- WTaCSi in P3m1: PBE formation energy -0.16 eV/atom
- WNbC2 in P-6m2: PET-OMAD-S (machine-learned potential) formation energy -0.29 eV/atom